Calculated properties

## Ba4Ti3O10 (Fmm2), Nb-for-Ti substitution (Nb_Ti), 4a site at (0, 0, 0.49)
DD-RSH-CAM results
remark: further charges may be stable
(+/0) defect level above the top of the valence band: 3.95 eV

## AlN (aluminum nitride) (F-43m), missing N atom (V_N)
DD-RSH-CAM results
(3+/2+) defect level above the top of the valence band: 1.25 eV
(3+/2+) defect level below the bottom of the conduction band: 4.32 eV
(2+/+) defect level above the top of the valence band: 1.66 eV
(2+/+) defect level below the bottom of the conduction band: 3.91 eV
(+/0) defect level above the top of the valence band: 4.80 eV
(+/0) defect level below the bottom of the conduction band: 0.77 eV

## GaAl3Sb4 (P-43m), missing Ga atom (V_Ga)
DFT-HSE06 results
remark: further charges may be stable
(−/2−) defect level above the top of the valence band: 0.62 eV
(−/2−) defect level below the bottom of the conduction band: 0.51 eV

## Ag6W3O8(TeO3)4 (C2/c), Gd-for-Ag substitution (Gd_Ag), crystallographic site 8f, atomic coordinates (0.11, 0.15, 0.7)
DFT-HSE06 results
remark: further charges may be stable; 4f levels left out
(2+/0) defect level above the top of the valence band: 2.77 eV
(2+/0) defect level below the bottom of the conduction band: 1.12 eV